First-principles data

Task: estimate the r2SCAN result for the strontium tin nitride Sr7Sn3N2 in #65.
Answer: reflection dip wavelength λ_dip 700 nm and minimum reflectance of the dip 35 %

Q: What does r2SCAN+U give for a random alloy of Ni1.5Co0.5GeO4 in Fd-3m?
A: The average magnitude of the local Co spin moment (atomic spheres) is 2.61 μ_B, the average magnitude of the local Ni spin moment (atomic spheres) is 1.70 μ_B and the average magnitude of the local O spin moment (atomic spheres) is 0.07 μ_B.